First-principles data

- PbSbO2Br [I4mm, no. 107]: DFT (r2SCAN) cell volume V (Z = 2) 198.3 Å³
- Cu2MgCl4 [I-42m]: hybrid DFT (HSE06) unit-cell volume 328.3 Å³, number of atoms in the cell 14, volume per atom 23.45 Å³
- HfNbIn [I4mm, no. 107]: DFT (r2SCAN) cell volume V 122.5 Å³, number of formula units Z 2, volume per atom 20.42 Å³
- CdPbPSb [R3m]: PET-OMAD-S (machine-learned potential) unit cell volume (hexagonal axes, 12 atoms) 377.1 Å³
- In2GaAlSe4 [P3m1, no. 156]: DFT (r2SCAN) cell volume 224.9 Å³, number of formula units Z 1
- ScIr3B [Pm-3m]: DFT (r2SCAN) volume of the unit cell 69.80 Å³, number of atoms in the cell 5, volume per atom 13.96 Å³
- Cu4Zn5 [I4/mmm, no. 139]: PET-MAD-S 1.6 (machine-learned potential) (remark: doubtful: it relaxed to a cell whose proportions differ from the given one's by over 8%) cell volume (Z = 2) 226.7 Å³, volume per atom 12.60 Å³
- BaLa2Se3 [P-3m1, no. 164]: r2SCAN+rVV10 unit cell volume (6 atoms) 181.8 Å³
- tetragonal double perovskite strontium zinc tungstate: PET-MAD-S 1.6 (machine-learned potential) cell volume V 249.7 Å³, number of atoms in the cell 20, volume per atom 12.48 Å³
- hafnium indium carbide (Hf2InC) [R-3m, no. 166]: DFT (r2SCAN) unit cell volume (hexagonal axes) 210.8 Å³, number of atoms in the cell 12, volume per atom 17.57 Å³
- CdHg4Se2Te3 [R3m, no. 160]: Stillinger-Weber (force field) volume of the unit cell (hexagonal axes) 943.6 Å³, number of formula units Z 3, volume per atom 31.45 Å³
- Mg2FeIr2 [I4/mmm, no. 139]: DFT (r2SCAN) volume of the unit cell 153.7 Å³, number of atoms in the cell 10, volume per atom 15.37 Å³
- La8Ir3Te4Se [R-3m, no. 166]: r2SCAN+rVV10 volume of the unit cell (hexagonal axes, Z = 3) 1468 Å³
- MgZnCl4 [Cmmm, no. 65]: PBE+D3 unit cell volume 262.2 Å³, number of formula units Z 2
- Zn3HgS4 [P-43m]: rev-vdW-DF2 unit cell volume 172.5 Å³, number of formula units Z 1
- Hg2InPb [P4/mmm, no. 123]: DFT (r2SCAN) unit-cell volume 106.6 Å³, number of formula units Z 1
- cubic HfO2 [Fm-3m]: DFT-PBE unit cell volume (12 atoms) 132.3 Å³, volume per atom 11.03 Å³
- PdCo2AuIn6 [Pm, no. 6]: DFT (r2SCAN) conventional cell volume 192.2 Å³, number of formula units Z 1, volume per atom 19.22 Å³
- zinc-blende CdS [F-43m]: HSE06+D3 unit cell volume 196.2 Å³, number of formula units Z 4
- FrHTe [Amm2, no. 38]: r2SCAN+rVV10 volume of the unit cell 436.9 Å³, number of formula units Z 4
- Bi2RuO5 [P-1, no. 2]: r2SCAN+rVV10 volume of the unit cell 231.0 Å³, number of atoms in the cell 16, volume per atom 14.44 Å³
- BeInAlSe2S2 [C2, no. 5]: r2SCAN+rVV10 conventional cell volume 311.2 Å³, number of formula units Z 2
- Zr2TiVSb2 [P-4m2, no. 115]: DFT (r2SCAN) volume of the conventional unit cell 120.2 Å³, number of formula units Z 1
- Mg3GaBi2 [C2/m, no. 12]: r2SCAN+rVV10 volume of the conventional unit cell 290.3 Å³, number of atoms in the cell 12, volume per atom 24.19 Å³